According to r2SCAN meta-GGA, tetragonal Mn1 Ru2 Si1 (P4/mmm) has an interband imaginary permittivity ε″ at 0.5 eV of 31, an interband imaginary permittivity ε″ at 0.75 eV of 35, an interband imaginary permittivity ε″ at 1 eV of 22, an interband imaginary permittivity ε″ at 1.25 eV of 19, an interband imaginary permittivity ε″ at 1.5 eV of 27 and an interband imaginary permittivity ε″ at 2 eV of 23. According to r2SCAN meta-GGA, MgPd2ZnGa (P21/m) has an interband imaginary permittivity ε″ at 3 eV of 11 and an interband imaginary permittivity ε″ at 5 eV of 7.2. According to r2SCAN meta-GGA, MgRh4B4 (P42/nmc) has an interband imaginary permittivity ε″ at 0.5 eV of 34, an interband imaginary permittivity ε″ at 0.75 eV of 37, an interband imaginary permittivity ε″ at 1 eV of 29, an interband imaginary permittivity ε″ at 1.25 eV of 23, an interband imaginary permittivity ε″ at 1.5 eV of 20 and an interband imaginary permittivity ε″ at 2 eV of 22. At the r2SCAN meta-GGA level, cubic Ba2 O6 Pt1 Y1 (Fm-3m) shows an interband imaginary permittivity ε″ at 3 eV of 0.03 and an interband imaginary permittivity ε″ at 5 eV of 4.2. At the r2SCAN meta-GGA level, hexagonal Ge1 Hf2 (P-62m) shows an interband imaginary permittivity ε″ at 0.5 eV of 40, an interband imaginary permittivity ε″ at 0.75 eV of 24, an interband imaginary permittivity ε″ at 1 eV of 19, an interband imaginary permittivity ε″ at 1.25 eV of 20, an interband imaginary permittivity ε″ at 1.5 eV of 27 and an interband imaginary permittivity ε″ at 2 eV of 27. According to r2SCAN+rVV10, monoclinic Rb2 Sb2 Tl1 (C2/m) has an interband imaginary permittivity ε″ at 0.5 eV of 8.4, an interband imaginary permittivity ε″ at 0.75 eV of 6.7, an interband imaginary permittivity ε″ at 1 eV of 6.2, an interband imaginary permittivity ε″ at 1.25 eV of 8.6, an interband imaginary permittivity ε″ at 1.5 eV of 7.4 and an interband imaginary permittivity ε″ at 2 eV of 5.8. According to r2SCAN meta-GGA, Pa2MgIr2 (P4/mbm) has an interband imaginary permittivity ε″ at 3 eV of 17 and an interband imaginary permittivity ε″ at 5 eV of 12. At the r2SCAN meta-GGA level, CaPt12B6 (R-3m) shows an interband imaginary permittivity ε″ at 0.5 eV of 49, an interband imaginary permittivity ε″ at 0.75 eV of 49, an interband imaginary permittivity ε″ at 1 eV of 29, an interband imaginary permittivity ε″ at 1.25 eV of 30, an interband imaginary permittivity ε″ at 1.5 eV of 22 and an interband imaginary permittivity ε″ at 2 eV of 19. At the r2SCAN meta-GGA level, Fe2C (P-31m) shows an interband imaginary permittivity ε″ at 0.5 eV of 67, an interband imaginary permittivity ε″ at 0.75 eV of 46, an interband imaginary permittivity ε″ at 1 eV of 33, an interband imaginary permittivity ε″ at 1.25 eV of 26, an interband imaginary permittivity ε″ at 1.5 eV of 23 and an interband imaginary permittivity ε″ at 2 eV of 21. According to r2SCAN meta-GGA, monoclinic Pd8 Pt2 Te1 (C2/m) has an interband imaginary permittivity ε″ at 3 eV of 10 and an interband imaginary permittivity ε″ at 5 eV of 5.0. At the r2SCAN+rVV10 level, tetragonal In1 Se4 Y5 (I4/m) shows an interband imaginary permittivity ε″ at 3 eV of 6.9 and an interband imaginary permittivity ε″ at 5 eV of 5.4. According to r2SCAN meta-GGA, orthorhombic B4 Rh1 Y1 (Pbam) has an interband imaginary permittivity ε″ at 3 eV of 14 and an interband imaginary permittivity ε″ at 5 eV of 9.4. According to r2SCAN meta-GGA, η-carbide Nb4Ni2C has an interband imaginary permittivity ε″ at 3 eV of 20 and an interband imaginary permittivity ε″ at 5 eV of 11. According to r2SCAN meta-GGA, orthorhombic Ca2 Mg1 Sr3 (Cmmm) has an interband imaginary permittivity ε″ at 3 eV of 3.3 and an interband imaginary permittivity ε″ at 5 eV of 1.7. According to r2SCAN meta-GGA, Mg2Au3Sn (P4/mmm) has an interband imaginary permittivity ε″ at 0.5 eV of 98, an interband imaginary permittivity ε″ at 0.75 eV of 90, an interband imaginary permittivity ε″ at 1 eV of 63, an interband imaginary permittivity ε″ at 1.25 eV of 51, an interband imaginary permittivity ε″ at 1.5 eV of 41 and an interband imaginary permittivity ε″ at 2 eV of 19. According to r2SCAN meta-GGA, orthorhombic La1 N1 P1 Ru2 (Cmcm) has an interband imaginary permittivity ε″ at 3 eV of 13 and an interband imaginary permittivity ε″ at 5 eV of 7.7. At the r2SCAN meta-GGA level, tetragonal Ga1 Pd1 Rh1 Zn1 (P4mm) shows an interband imaginary permittivity ε″ at 3 eV of 9.4 and an interband imaginary permittivity ε″ at 5 eV of 5.4. According to r2SCAN meta-GGA, hexagonal Ba3 Cr1 N3 (P6_3/m) has an interband imaginary permittivity ε″ at 0.5 eV of 0.23, an interband imaginary permittivity ε″ at 0.75 eV of 4.3, an interband imaginary permittivity ε″ at 1 eV of 5.6, an interband imaginary permittivity ε″ at 1.25 eV of 4.3, an interband imaginary permittivity ε″ at 1.5 eV of 3.0 and an interband imaginary permittivity ε″ at 2 eV of 3.2. At the r2SCAN meta-GGA level, HfAuZn2 (Cmcm) shows an interband imaginary permittivity ε″ at 3 eV of 15 and an interband imaginary permittivity ε″ at 5 eV of 8.8. According to r2SCAN meta-GGA, Au5GeBi2 (Cm) has an interband imaginary permittivity ε″ at 3 eV of 15 and an interband imaginary permittivity ε″ at 5 eV of 5.8. At the r2SCAN+rVV10 level, tetragonal Ba1 F1 Se2 Sn1 (P4/nmm) shows an interband imaginary permittivity ε″ at 0.5 eV of 0.12, an interband imaginary permittivity ε″ at 0.75 eV of 1.8, an interband imaginary permittivity ε″ at 1 eV of 1.8, an interband imaginary permittivity ε″ at 1.25 eV of 4.6, an interband imaginary permittivity ε″ at 1.5 eV of 6.3 and an interband imaginary permittivity ε″ at 2 eV of 6.2. According to r2SCAN meta-GGA, tetragonal Ag3 Ca2 Sr1 (P4/mmm) has an interband imaginary permittivity ε″ at 0.5 eV of 15, an interband imaginary permittivity ε″ at 0.75 eV of 5.1, an interband imaginary permittivity ε″ at 1 eV of 3.5, an interband imaginary permittivity ε″ at 1.25 eV of 4.3, an interband imaginary permittivity ε″ at 1.5 eV of 5.6 and an interband imaginary permittivity ε″ at 2 eV of 10. According to r2SCAN meta-GGA, tetragonal Al1 Au1 Ta1 (I4mm) has an interband imaginary permittivity ε″ at 0.5 eV of 25, an interband imaginary permittivity ε″ at 0.75 eV of 34, an interband imaginary permittivity ε″ at 1 eV of 29, an interband imaginary permittivity ε″ at 1.25 eV of 28, an interband imaginary permittivity ε″ at 1.5 eV of 31 and an interband imaginary permittivity ε″ at 2 eV of 25. At the r2SCAN+rVV10 level, orthorhombic Au2 Bi1 Sn1 (Pmmn) shows an interband imaginary permittivity ε″ at 0.5 eV of 120, an interband imaginary permittivity ε″ at 0.75 eV of 59, an interband imaginary permittivity ε″ at 1 eV of 39, an interband imaginary permittivity ε″ at 1.25 eV of 34, an interband imaginary permittivity ε″ at 1.5 eV of 32 and an interband imaginary permittivity ε″ at 2 eV of 19.